Calculated properties

## Cd3ZnSe4 in Cm
N12 results
cell volume: 430.6 Å³
number of formula units Z: 2

## Br5 Cl1 Hf1 Rb2 in I4mm, No. 107
GGA-PBEsol results
remark: doubtful: two programs disagree under PBEsol
cell volume (18 atoms): 582.4 Å³